DFT results

Q: What does r²SCAN give for BaSeS (space group P2_13)?
A: The cell volume V (12 atoms) is 424.1 Å³ and the volume per atom is 35.34 Å³.

Task: estimate the vdW-DF2 result for Mg2SbI (space group R3m).
Answer: unit cell volume (hexagonal axes) 482.1 Å³ and number of atoms in the cell 12

Task: estimate the PET-MAD-S 1.6 (machine-learned potential) result for B1 sodium chloride.
Answer: unit cell volume 175.8 Å³, number of formula units Z 4 and volume per atom 21.98 Å³

Q: What does r2SCAN+D3(BJ) give for LiAgIn2Se4 (space group I-4)?
A: The conventional cell volume (Z = 2) is 426.5 Å³.

Q: What does WC give for BaPbRhGe2 (space group Fmm2)?
A: The unit-cell volume is 471.2 Å³, the number of atoms in the cell is 20 and the volume per atom is 23.56 Å³.

Task: estimate the r2SCAN+U result for K2V3O6(PO4) (space group Pna21).
Answer: cell volume 899.8 Å³, number of atoms in the cell 64 and volume per atom 14.06 Å³

Task: estimate the r²SCAN result for AcPdGe (space group P-6m2).
Answer: unit cell volume (9 atoms) 224.2 Å³ and volume per atom 24.91 Å³

Task: estimate the GGA-PBEsol result for Pb3GeO4 (space group I4mm) (remark: doubtful: it relaxed to a cell whose proportions differ from the given one's by over 8%).
Answer: volume of the unit cell 293.5 Å³ and number of atoms in the cell 16

Task: estimate the r²SCAN result for PdTaBO6 (space group P2_1/c).
Answer: volume of the conventional unit cell (Z = 4) 378.7 Å³

Q: What does GGA-PBEsol give for BaAl2TiO6 (space group I-42m)?
A: The cell volume (20 atoms) is 210.8 Å³ and the volume per atom is 10.54 Å³.

Task: estimate the r²SCAN result for Sc7Zr3 (space group C2/m).
Answer: unit cell volume (Z = 2) 483.6 Å³

Task: estimate the r²SCAN result for BCT-zinc oxide.
Answer: unit cell volume 99.12 Å³ and number of atoms in the cell 8

Q: What does rigid-ion Morse (force field) give for GeSiO4 (space group Pmn21)?
A: The unit cell volume (12 atoms) is 106.4 Å³.

Task: estimate the r²SCAN result for Cs4SnGe8 (space group I4mm).
Answer: volume of the unit cell (Z = 2) 1005 Å³ and volume per atom 38.66 Å³

Task: estimate the r²SCAN result for Cd3S2O (space group Cc).
Answer: unit-cell volume (24 atoms) 524.0 Å³

Q: What does r2SCAN+rVV10 give for La2ZnSb4 (space group P-4m2)?
A: The unit cell volume is 199.0 Å³ and the number of formula units Z is 1.

Task: estimate the r²SCAN result for Na2AuBi2 (space group C2/m).
Answer: cell volume (20 atoms) 566.2 Å³

Task: estimate the LDA result for BaHgAsH (space group P4/nmm).
Answer: cell volume V 167.3 Å³ and number of formula units Z 2

Q: What does r²SCAN give for Tl2Al2O(PO4)2 (space group P-1)?
A: The unit cell volume is 230.5 Å³ and the number of atoms in the cell is 15.

Task: estimate the r²SCAN result for rock salt silver chloride.
Answer: cell volume 170.1 Å³, number of atoms in the cell 8 and volume per atom 21.27 Å³

Q: What does r²SCAN give for orthorhombic Cu3AsS4?
A: The volume of the conventional unit cell is 289.4 Å³ and the number of atoms in the cell is 16.

Q: What does GGA-PBEsol give for Ti7CoSi8 (space group Pm)?
A: The unit cell volume (16 atoms) is 225.6 Å³.

Task: estimate the r²SCAN result for V4C3N (space group Pm-3m).
Answer: unit cell volume 70.98 Å³, number of atoms in the cell 8 and volume per atom 8.873 Å³

Task: estimate the OFR2 result for Cs2Ag2TiTe4 (space group C222).
Answer: unit cell volume 624.2 Å³ and number of atoms in the cell 18

Task: estimate the MACE-MPA-0 (machine-learned potential) result for Pd2HgCoO4 (space group C2/m).
Answer: conventional cell volume (16 atoms) 215.2 Å³ and volume per atom 13.45 Å³

Q: What does GGA-PBEsol give for Nb2V2GeSi (space group P4mm)?
A: The unit cell volume is 88.28 Å³ and the number of formula units Z is 1.

Q: What does HSE06 give for AuCu3-type LuPd3?
A: The unit-cell volume is 67.20 Å³ and the number of formula units Z is 1.

Task: estimate the rSCAN result for RhNiAl2 (space group Fm-3m).
Answer: unit cell volume 201.5 Å³ and number of atoms in the cell 16

Q: What does r²SCAN give for Ca4SiTe2 (space group I-42d)?
A: The unit-cell volume (Z = 4) is 816.5 Å³.

Task: estimate the r²SCAN result for Fe4Al3Si (space group I4/mmm).
Answer: conventional cell volume (16 atoms) 187.8 Å³ and volume per atom 11.74 Å³

Q: What does MEAM (force field) give for CoFe3 (space group P4/mmm)?
A: The volume of the conventional unit cell is 46.67 Å³ and the number of atoms in the cell is 4.

Task: estimate the BEEF-vdW result for TaPt (space group Cmcm).
Answer: volume of the conventional unit cell 135.8 Å³, number of formula units Z 4 and volume per atom 16.98 Å³